At the r2SCAN meta-GGA level, CrCo7 (space group P4/mmm) (remark: doubtful) shows a cell volume V of 89.44 Å³ and a number of formula units Z of 1.
At the r2SCAN meta-GGA level, In24WSi23O72 (space group C2) shows a cell volume V (Z = 2) of 3235 Å³.
According to DFT (PBEsol), Sc₂BiS (space group R3̄m) has a cell volume V (hexagonal axes) of 253.1 Å³ and a number of atoms in the cell of 12.
At the PBE+D3(BJ) level, CuPt-ordered InGaSb₂ (space group R3m) shows a cell volume V (hexagonal axes) of 386.6 Å³ and a number of formula units Z of 3.
At the vdW-DF-C09 level, Na3AlAs2 (space group Ibam) shows a cell volume V of 569.0 Å³ and a number of atoms in the cell of 24.
At the r2SCAN meta-GGA level, wurtzite AlP shows a cell volume V of 81.97 Å³, a number of atoms in the cell of 4 and a volume per atom of 20.49 Å³.
At the SCAN0 level, Rh₄As₄TeSe₃ (space group R3) shows a cell volume V (hexagonal axes) of 634.8 Å³ and a number of formula units Z of 3.
According to r2SCAN meta-GGA, DySc₂Ta₃N₆ (space group P6₃/mcm) has a cell volume V (Z = 2) of 268.3 Å³.